{"formula": "Nb3ZrO8", "sg": "#115", "xc": "r2SCAN, from the optical spectrum", "free-carrier plasma energy [eV]": 4.02}